IBr in No. 14, at 4 GPa by rVV10 => distance from iodine to the furthest atom in its first coordination sphere 2.944 Å, (V − V$_0$)/V$_0$ -15.10 %
IF$_5$ in No. 36 by HSE06+D3 => distance from iodine to the furthest atom in its first coordination sphere 1.912 Å